Formula & Space group & Case & Method & Result & expt. \\
\hline
ZrPd6Pt2 & C2/m & - & r2SCAN & energy above the hull (EAH) 31 meV atom⁻¹; E_coh 5.08 eV per atom; density of states at the Fermi energy 0.92 per eV per atom; Sommerfeld parameter γ from the bare DOS at E_F 19.53 mJ/(mol K²); mass density 13.29 g cm⁻³; heat of formation with spin-orbit effects included -0.443 eV per atom & - \\
CrMoP2 & P-6m2 & P-6m2 atomic arrangement with 19% mixed pairs & PBEsol+DMFT & γ 7.444 mJ/(mol K²) & - \\
α-B & R-3m & at 7.5 GPa & PBEsol & S_298.15 4.990 J/(mol K) & B (β-rhombohedral, R-3m) at ambient pressure: standard entropy = 5.9 J/(mol K) (single crystal, 298 K) \\
La3Mg4Ge4 & Immm & - & r2SCAN & energy above the hull (EAH) 58 meV atom⁻¹; E_coh 3.75 eV per atom; density of states at the Fermi energy 0.42 per eV per atom; Sommerfeld parameter γ from the bare DOS at E_F 11.0 mJ/(mol K²); mass density 5.04 g cm⁻³ & - \\
Ba2YWO6 & P42/m & - & r2SCAN+U & S_vib(50 K) 26 J/(mol K); S_vib(100 K) 83 J/(mol K); S_vib(200 K) 185 J/(mol K); S_vib(298 K) 262 J/(mol K); S_vib(600 K) 419 J/(mol K); S_vib(1000 K) 542 J/(mol K) & - \\
Mg3Pd2Ga3 & Cmcm & - & r2SCAN & energy above the hull (EAH) 31 meV atom⁻¹; E_coh 3.20 eV per atom; density of states at the Fermi energy 0.32 per eV per atom; Sommerfeld parameter γ from the bare DOS at E_F 6.08 mJ/(mol K²); mass density 5.78 g cm⁻³ & - \\
La11Ag9Au4 & Cmmm & - & r2SCAN & energy above the hull (EAH) 36 meV atom⁻¹; E_coh 3.90 eV per atom; density of states at the Fermi energy 0.78 per eV per atom; Sommerfeld parameter γ from the bare DOS at E_F 43.9 mJ/(mol K²); mass density 8.48 g cm⁻³; heat of formation with spin-orbit effects included -0.463 eV per atom & - \\
Ta8Pd & I4/mmm & - & r2SCAN & energy above the hull (EAH) 0.0 meV atom⁻¹; E_coh 7.62 eV per atom; density of states at the Fermi energy 0.67 per eV per atom; Sommerfeld parameter γ from the bare DOS at E_F 14.22 mJ/(mol K²); mass density 16.26 g cm⁻³; heat of formation with spin-orbit effects included -0.096 eV per atom & - \\